Pb0.125Ge0.875Se (space group Pnma), random-alloy phase / hybrid DFT (HSE06) / calculated band gap with spin-orbit coupling 1.35 eV / calculated least direct gap 1.47 eV
trigonal Al9Ti2Y (space group P-3m1) / PET-OMAD-S (machine-learned potential) / formation energy -0.4 eV/atom
hexagonal Bi2PtZr6 (space group P-62m) / Eliashberg theory (on r²SCAN's linear response, with PBEsol's spin-orbit correction) / product of λ and the phonons' mean square energy in r2SCAN, with any correction for spin-orbit coupling 95 meV² / logarithmic mean energy of the phonons that couple in r2SCAN, with any correction for spin-orbit coupling 12.9 meV
monoclinic Bi6Mg5CaBa3 (space group Cm) / hybrid DFT (HSE06) / calculated band gap 1.1 eV